Nb4Rh (#87) was studied in DFT (PBEsol), where its lowest optical-branch frequency at the BZ center (negative for an imaginary mode) equals 137.3 cm-1. Within DFT (PBEsol), VMo3 (#225) is found to have a lowest optical-branch frequency at the BZ center (negative for an imaginary mode) of 224.5 cm-1 and an electronic mean free path ℓ at 300 K of 15.59 nm. YCu4Zn2 (I4/mmm) (+2.25% biaxial strain in the (001) plane) was studied in DFT-LDA, where its lowest optical-branch frequency at the BZ center (negative for an imaginary mode) equals 105.9 cm-1. KHBr2 (#166) (at the lattice parameters of KHCl2) was studied in HSE06 hybrid DFT, where its lowest optical-branch frequency at the BZ center (negative for an imaginary mode) equals 73.07 cm-1. Within r2SCAN meta-GGA, SrSe (#160) is found to have a lowest optical-branch frequency at the BZ center (negative for an imaginary mode) of 90.10 cm-1, an average lattice thermal conductivity at 300 K of 5.788 W m⁻¹ K⁻¹, a phonon thermal conductivity perpendicular to the c-axis at 300 K of 5.783 W m⁻¹ K⁻¹, a c-axis lattice thermal conductivity at 300 K of 5.798 W m⁻¹ K⁻¹ and an isotopically pure lattice thermal conductivity κ_pure at 300 K, averaged over x, y and z of 6.002 W m⁻¹ K⁻¹. Within r2SCAN meta-GGA, Rb2CaMgSb2 (P-4m2) is found to have a lowest optical-branch frequency at the BZ center (negative for an imaginary mode) of 57.88 cm-1, an average lattice thermal conductivity at 300 K of 1.549 W m⁻¹ K⁻¹, a phonon thermal conductivity perpendicular to the c-axis at 300 K of 1.821 W m⁻¹ K⁻¹, a c-axis lattice thermal conductivity at 300 K of 1.005 W m⁻¹ K⁻¹ and an isotopically pure lattice thermal conductivity κ_pure at 300 K, averaged over x, y and z of 1.565 W m⁻¹ K⁻¹. Within HSE06 hybrid DFT, VIrCo (#194) is found to have a lowest optical-branch frequency at the BZ center (negative for an imaginary mode) of 129.3 cm-1. NaScOsH6 (#216) (at the lattice parameters of NaLaOsH6) was studied in PBEsol+D3(BJ), where its lowest optical-branch frequency at the BZ center (negative for an imaginary mode) equals 64.78 cm-1, its average high-frequency dielectric constant equals 6.342, its long-wavelength refractive index n_∞ averaged over polarisation directions equals 2.518 and its signed birefringence (n_ε − n_ω) equals 0.000.